| Formula | Symmetry | Method | Result |
|---|---|---|---|
| tetragonal Rh3AgZn4 | No. 123 | r2SCAN | unit-cell volume 109.7 Å³; number of formula units Z 1 |
| rhombohedral Fe5CuSe6 | No. 148 | PBE | unit-cell volume (hexagonal axes) 575.5 Å³; number of atoms in the cell 36; volume per atom 15.98 Å³ |